Calculated properties

AgTiTeO6 (C2/c) / r2SCAN / magnitude of the Ag spin magnetic moment with spin-orbit coupling: 0.47 μB
rhombohedral LaBiO$_{3}$ (R3c) / r2SCAN / energy offset between the first and second valence bands: 0.00 eV
tetragonal CaRuCoSi$_{2}$ (I$\bar{4}$m2) / r2SCAN / ρλ along the c-axis: 10.97 10⁻¹⁶ Ω m²
(210) tetragonal Ba$_{3}$PbMgUO$_{9}$ surface (P4/nmm) / r2SCAN / surface energy: 1.00 J m-2
tetragonal Ag$_{2}$InAsTe$_{4}$ (I$\bar{4}$) / r2SCAN+rVV10 shifted to the HSE06 gap / refractive index perpendicular to the c axis at 589 nm: 3.45 / n$_{c}$(589 nm): 3.99
rhombohedral KScO$_{2}$ (R$\bar{3}$m), $\mathrm{V_{O}}$ center, growth conditions giving the lowest defect formation energy / r2SCAN with HSE06 band edges (remark: further charges may be stable) / charge-state +2 formation energy (E$_{F}$ at the VB maximum): -4.65 eV / charge-state +1 formation energy (E$_{F}$ at the VB maximum): -1.88 eV / charge-state 0 formation energy (E$_{F}$ at the VB maximum): 2.30 eV
orthorhombic cadmium selenite (CdSeO$_{3}$) (Pnma) / r2SCAN / shear modulus μ: 32.2 GPa / modulus of elasticity: 85.7 GPa / Poisson's ratio: 0.33 / crystallographic density D$_{x}$: 5.84 g/cm3 / inverse volume compressibility: 82.3 GPa / universal elastic anisotropy index: 0.60
monoclinic ScNb$_{2}$C$_{2}$ (C2/c) / r2SCAN / plasma energy: 2.80 eV / Fermi velocity v$_{F}$ (rms): 3.38 ×10⁵ m/s / electrical resistivity times electron MFP: 23.0 ×10⁻¹⁶ Ω m² / lowest free-carrier plasma energy: 2.21 eV / ω$_{p}$,max: 3.70 eV / best-axis ρλ: 14.1 ×10⁻¹⁶ Ω m²
W2GaC (P63/mmc), at 3 GPa / HSE06 (remark: without LO-TO splitting) / highest Γ-point phonon frequency: 670 1/cm
(101) tetragonal W$_{2}$Rh$_{3}$Zn surface (P4/mmm), outermost layer WRh, subsurface RhZn / r2SCAN / surface energy: 2.80 J m-2
SrMg2Sb2 (P-3m1), holes / r2SCAN+SOC (remark: The undoped crystal's own electrons and holes change the coefficient by 10 μV/K or more up to 10¹⁸ per cm³ at 900 K, and the second set's often at heavier doping and lower temperature too. Those values hang on the gap, and on giving electrons and holes the same relaxation time. r2SCAN usually makes a gap too narrow. HSE06 gives these bands a gap of 1.27 eV) / Seebeck coefficient α for a doping density of 1e+18/cm³ at 600 K: 534 uV/K / Seebeck coefficient α for a doping density of 1e+19/cm³ at 600 K: 338 uV/K / Seebeck coefficient α for a doping density of 1e+20/cm³ at 600 K: 158 uV/K / Seebeck coefficient α for a doping density of 1e+21/cm³ at 600 K: 51 uV/K
rhombohedral LiMgH$_{3}$ (R3c), under +0.75% shear between [11$\bar{2}$0] and [1$\bar{1}$00] / LDA / calculated electronic band gap: 3.84 eV